Computed values

Calculations on rhombohedral BaHfB2O6 (R-3c, rhombohedral) with DFT (r2SCAN) yield a net magnetic moment μ of 0.00 Bohr magnetons per atom.
With DFT (r2SCAN), we obtain for rhombohedral Al3Co8Mn5 (R-3m, rhombohedral) (remark: the magnetic order is undecided) a net magnetic moment μ of 0.26 Bohr magnetons per atom.
Calculations on cubic Ni3Th3Sb4 (I-43d, cubic) with DFT (r2SCAN) yield a net magnetic moment μ of 0.00 Bohr magnetons per atom.
Calculations on orthorhombic CdCu2O4 (Fddd, orthorhombic) with DFT (r2SCAN) yield a net magnetic moment μ of 0.00 Bohr magnetons per atom.
Calculations on orthorhombic IrLiB (Fddd, orthorhombic) with DFT (r2SCAN) yield a net magnetic moment μ of 0.00 Bohr magnetons per atom.
With DFT-PBE, we obtain for rhombohedral Th3K4O8 (R-3m, rhombohedral) a net magnetic moment μ of 0.00 Bohr magnetons per atom.
Calculations on rhombohedral TiOF2 (titanium oxyfluoride) (R-3, rhombohedral) with DFT-PBEsol yield a net magnetic moment μ of 0.00 Bohr magnetons per atom.
Calculations on hexagonal Ir2Ba (P6/mmm, hexagonal) with DFT-PBE yield a net magnetic moment μ of 0.00 Bohr magnetons per atom.
With r2SCAN+rVV10, we obtain for rhombohedral Tl3Au3P2 (R-3m, rhombohedral) a net magnetic moment μ of 0.00 Bohr magnetons per atom.
Calculations on NbZn2Ga (I4/mmm) with DFT (r2SCAN) yield a net magnetic moment μ of 0.00 Bohr magnetons per atom.
With DFT (r2SCAN), we obtain for monoclinic TaNCl (P21/m, monoclinic) a net magnetic moment μ of 0.00 Bohr magnetons per atom.
With DFT (r2SCAN), we obtain for tetragonal ZnFe2Na4P4 (I-42m, tetragonal) a net magnetic moment μ of 0.00 Bohr magnetons per atom.
With DFT (r2SCAN), we obtain for rhombohedral WTl6O12 (R-3, rhombohedral) a net magnetic moment μ of 0.00 Bohr magnetons per atom.
With r2SCAN+rVV10, we obtain for orthorhombic Ca2BCF3 (Pcca, orthorhombic) a net magnetic moment μ of 0.00 Bohr magnetons per atom.
Calculations on LiPdS (Cmme) with DFT (r2SCAN) yield a net magnetic moment μ of 0.00 Bohr magnetons per atom.
With HSEsol, we obtain for tetragonal Cd4BaRaAs4 (P4/mmm, tetragonal) a net magnetic moment μ of 0.00 Bohr magnetons per atom.